First-principles data

CoNiP (P4/nmm)
functional: vdW-DF2
cell volume (6 atoms): 73.46 Å³

CBr2Se4 (Pna21)
functional: MACE-MPA-0+D3(BJ) (machine-learned potential)
remark: doubtful: it relaxed to a cell whose proportions differ from the given one's by over 8%
cell volume (Z = 4): 815.1 Å³
volume per atom: 29.11 Å³